Computed values

Task: estimate the HSE06 with spin–orbit coupling result for Ag1 Ga1 Hg2 Se4 (#121).
Answer: me* 0.07 m₀

Q: What does GGA-PBEsol give for AgCa2Br5 (C2/c)?
A: The me* is 0.31 m₀.